{"formula": "alpha-quartz silicon(IV) oxide", "xc": "SevenNet-l3i5 (machine-learned potential)", "unit-cell volume [Å³]": 120.7, "number of formula units Z": 3}
{"formula": "Zn2Li2Sr3Sb4", "sg": "P-3m1", "xc": "MACE-MPA-0 (machine-learned potential)", "unit cell volume [Å³]": 307.5, "number of atoms in the cell": 11}
{"formula": "NiPtCoW", "sg": "P-1", "xc": "MACE-MPA-0 (machine-learned potential)", "cell volume (Z = 1) [Å³]": 52.69}
{"formula": "Al2V3HfC2", "sg": "P3m1", "xc": "PET-OMat-S (machine-learned potential)", "unit-cell volume [Å³]": 105.7, "number of atoms in the cell": 8}
{"formula": "AlGa5N6", "sg": "R3", "xc": "GFN1-xTB (tight binding)", "unit cell volume (hexagonal axes) [Å³]": 462.5, "number of formula units Z": 3}
{"formula": "HgMg3O4", "sg": "C2/m", "xc": "TM", "cell volume V [Å³]": 171.3, "number of atoms in the cell": 16}
{"formula": "Ga4Ag2Y3", "sg": "C2/m", "xc": "r2SCAN meta-GGA", "unit-cell volume [Å³]": 374.8, "number of atoms in the cell": 18}
{"formula": "AlTlMgSeTe3", "sg": "P1", "xc": "TM", "unit cell volume [Å³]": 220.9, "number of formula units Z": 1, "volume per atom [Å³]": 31.56}
{"formula": "Ti5Sr2Ba3O15", "sg": "C2/m", "xc": "optB86b-vdW", "conventional cell volume [Å³]": 621.0, "number of formula units Z": 2, "volume per atom [Å³]": 12.42}
{"formula": "InGaV2O8", "sg": "C2/m", "xc": "DFT-LDA", "conventional cell volume [Å³]": 289.6, "number of atoms in the cell": 24, "volume per atom [Å³]": 12.07}
{"formula": "Ag2PbSnCl6", "sg": "R3", "xc": "r²SCAN+SOC", "unit cell volume (hexagonal axes) [Å³]": 843.1, "number of formula units Z": 3}
{"formula": "B3 aluminum monophosphide", "xc": "DFT-LDA", "cell volume (Z = 4) [Å³]": 160.3, "volume per atom [Å³]": 20.04}
{"formula": "Au2RbAs", "sg": "I41/amd", "xc": "r²SCAN+rVV10", "cell volume V (16 atoms) [Å³]": 519.2}
{"formula": "Sc2GaN3", "sg": "P3m1", "xc": "HSE06 hybrid DFT", "conventional cell volume (Z = 1) [Å³]": 80.36}
{"formula": "AlGaN2", "sg": "P3m1", "xc": "DFT-LDA", "cell volume [Å³]": 42.80, "number of formula units Z": 1}
{"formula": "Sn2Pb6Te5S3", "sg": "Cm", "xc": "r2SCAN meta-GGA", "unit cell volume [Å³]": 1032, "number of formula units Z": 2}
{"formula": "Sn6WMo2", "sg": "C222", "xc": "DFT-LDA", "cell volume [Å³]": 336.9, "number of formula units Z": 2, "volume per atom [Å³]": 18.72}
{"formula": "Th3N4", "sg": "R-3m", "xc": "HSE06 hybrid DFT", "volume of the unit cell (hexagonal axes, Z = 3) [Å³]": 352.6}
{"formula": "GaZr4C2", "sg": "P63/mmc", "xc": "r2SCAN meta-GGA", "unit cell volume [Å³]": 240.1, "number of formula units Z": 2, "volume per atom [Å³]": 17.15}
{"formula": "Pd14AgSb", "sg": "I4/mmm", "xc": "r2SCAN meta-GGA", "volume of the unit cell [Å³]": 490.2, "number of atoms in the cell": 32}
{"formula": "K4SrSe2F2", "sg": "P4/mmm", "xc": "DFT-LDA", "volume of the conventional unit cell [Å³]": 290.4, "number of atoms in the cell": 9}
{"formula": "FeMo2Si2", "sg": "P4/mbm", "xc": "r2SCAN meta-GGA", "unit cell volume (10 atoms) [Å³]": 136.3}
{"formula": "Au2PdLa3", "sg": "Cmmm", "xc": "r2SCAN meta-GGA", "volume of the conventional unit cell [Å³]": 627.8, "number of formula units Z": 4}
{"formula": "Hg3Se2Br2", "sg": "C2/m", "xc": "r²SCAN-L", "cell volume V [Å³]": 1704, "number of atoms in the cell": 56}